Formula	Space group	Case	Method	Remark	Result
In6MgCa5 (001) surface	Immm	Ca-terminated, with CaIn2 beneath	r2SCAN	-	vacuum work function 3.28 eV
Al4ZnAs4Se	R3m	-	r2SCAN	-	effective mass of electrons 0.34 mₑ
Al5InMn3	P4/nmm	-	r2SCAN	-	net spin moment 0.42 Bohr magnetons per atom
Al3Cu2Sr4	C2/m	-	r2SCAN	-	density of states at the Fermi level 0.57 per eV per atom
Ca4LiP3N6	Im-3m	fixed LiCa4B3N6 cell	HSE06	-	minimum optical phonon frequency ω_min at the Γ point (imaginary modes negative) -713.8 cm⁻¹
ZnCu3La7SrO16	P1	-	r2SCAN	-	5d orbital population per La atom (occupied states) 1.2; DOS-weighted average of E − E_VBM over occupied La 5d states -3.16 eV; 4f orbital population per La atom (occupied states) 0.2; DOS-weighted average of E − E_VBM over occupied La 4f states -2.31 eV; 3d orbital population per Cu atom (occupied states) 9.2; DOS-weighted average of E − E_VBM over occupied Cu 3d states -2.66 eV
titanic chloride	P21/c	-	PBEsol	-	E_f -1.62 eV/atom
Li3ScB2O6	P21/c	-	r2SCAN	-	isochoric specific heat capacity (298 K) 1.04 J/g·K
Zn4CdTe4Se	Imm2	zinc monovacancy, 4d site at (0, 0.4, 0.03), at the chemical potential limit giving the lowest defect formation energy	r2SCAN+rVV10 with HSE06 band edges	further charges may be stable	ΔE_f(q = -1) with the Fermi energy at the VBM 1.99 eV; ΔE_f(q = -2) with the Fermi energy at the VBM 2.68 eV
Al4BaO7	Pnma	neutral barium monovacancy, at the Ba-rich extreme	r2SCAN	-	formation energy before relaxation 12.05 eV; total magnetic moment change ΔM 2 μ_B
Co4YNaO8	F-43m	-2% biaxial strain parallel to (001)	r2SCAN	-	theoretical electronic band gap 1.68 eV
non-crystalline silicon-selenium-sulfur (20 at.% Si, 52 at.% Se and 28 at.% S)	-	-	HSE06	a learned potential made the glass	theoretical E_g (without band tails) 2.831 eV
3C-carborundum	F-43m	substitutional tungsten impurity at the silicon site, in the growth environment that most promotes this defect	r2SCAN with HSE06 band edges	-	defect formation energy with E_F halfway between the VBM and CBM 3.49 eV
Fe2TmSi2	I4/mmm	-	r2SCAN	-	ρ × λ (worst axis) 24.5 ×10⁻¹⁶ Ω m²; current spin polarisation P 83 %
UTl2RbI6	R3	-	r2SCAN+U	-	distance to the convex hull 32 meV per atom; ρ_calc 4.90 g/cm3
NpTe2	P4/nmm	237Np nuclear gamma resonance (NGR) spectrum	r2SCAN+rVV10	-	Np isomer shift relative to NpAl2 29 mm/s
InAs0.6875Sb0.3125/GaAs0.1875Sb0.8125 on GaSb(001)	-	-	HSE06 + spin-orbit coupling	-	theoretical band gap of GaAs0.1875Sb0.8125 0.371 eV
Ti3Nb3Ir2	R32	-	r2SCAN	-	perceptual lightness L* 84; CIE a* -1; b* 2; C*_ab 2
GaSrBa	I4mm	-	r2SCAN+rVV10	metallic, and in good metals electrons carry most of the heat	Pugh's ratio B/G 1.54; longitudinal sound velocity v_L 2.89 km s⁻¹; v_t 1.71 km s⁻¹; average acoustic velocity 1.89 km s⁻¹; Debye temperature T_D 165 K; minimum lattice contribution to the thermal conductivity 0.30 W m-1 K-1
ZnBr2	I41/acd	O on Br's site, site 16d at 0 0.25 0.0	r2SCAN+rVV10 with HSE06 band edges	-	emission bandwidth at 300 K for electron capture by a center of charge 0 0.44 eV
IrMn5	Cmmm	-	r2SCAN+DMFT at 600 K with a fixed double counting	-	smaller of the magnetic-ion shares of the valence and conduction band edge states in DMFT, taken as 0 when no gap exists or a wide band sets it 0.00 %; average long-lived magnetic moment of the Mn atoms from DMFT 3.14 μ_B
Sn3Mg2O8	P63mc	absolute temperature 300 K	r2SCAN	-	lattice thermal conductivity along the a axis within a single 100 nm grain 7.6 W m-1 K-1; κ_L ∥ b (within one 100 nm grain) 7.6 W m-1 K-1; intragranular κ_lat along the c axis (grain size 100 nm) 3.4 W m-1 K-1
La6AgTe5	C2/m	-	r2SCAN+rVV10	-	shear modulus 26.0 GPa; E 67.8 GPa; Poisson coefficient 0.31; ρ_calc 6.56 g/cm3; bulk modulus under hydrostatic loading 58.3 GPa; elastic anisotropy (universal index) 2.9
V5Ru	Cmmm	-	HSE06	-	minimum optical phonon frequency ω_min at the Γ point (imaginary modes negative) 196.6 cm⁻¹
PdRh2Ni7	P-1	-	r2SCAN	-	3d orbital population per Ni atom (occupied states) 8.8; normalized first moment of the occupied Ni 3d projected density of states about E_F -2.27 eV; 4d orbital population per Rh atom (occupied states) 8.3; normalized first moment of the occupied Rh 4d projected density of states about E_F -3.09 eV; 4d orbital population per Pd atom (occupied states) 9.3; normalized first moment of the occupied Pd 4d projected density of states about E_F -3.73 eV
Co2MnSiO6	R3	-	r2SCAN+U	-	net spin moment 0.30 Bohr magnetons per atom
LaPtZn2Ge	Imm2	-	r2SCAN	-	ω_p 4.90 eV; Fermi-surface rms average of v_F 6.22 ×10⁵ m/s; electrical resistivity times electron MFP 13.8 ×10⁻¹⁶ Ω m²; minimum unscreened plasma frequency 4.57 eV; max. plasma freq. 5.31 eV; electrical resistivity times electron mean free path (ρ·λ) for transport along the best axis 11.5 ×10⁻¹⁶ Ω m²
MoNb2TaAs4	P1	-	optPBE-vdW	-	E_f -0.48 eV/atom
Ti3CoPt2	P4/mmm	-	r2SCAN	-	theoretical electronic band gap 0.00 eV
tetragonal strontium magnesium tungstate	-	substitutional lithium impurity at the strontium site	r2SCAN with HSE06 band edges	-	ZPL energy for electron capture by the 0 charge state 3.58 eV; structural relaxation energy after a defect of charge 0 captures an electron 1.34 eV; average phonon energy for electron capture in charge state 0 51 meV; lower-bound estimate of the Huang–Rhys parameter S for electron trapping in charge state 0 26.6; classical CC-diagram barrier to nonradiative electron trapping by a defect of charge 0 0.93 eV; PL peak position for radiative electron capture by the 0 charge state 2.24 eV
SnGdO	P4/nmm	-	optB86b-vdW+U	-	average DOS within approximately ±0.2 eV of the Fermi level 0.203 states/eV per atom; spin polarization near E_F -0.11 %; highest spin moment of any atom 6.851 μ_B
In4Sc2O9	P-3c1	substitutional magnesium impurity at the indium site, Wyckoff position 4d (1/3, 2/3, 0.31)	r2SCAN with HSE06 band edges	-	E(0/−1) - E_VBM 0.90 eV; E_CBM - E(0/−1) 3.11 eV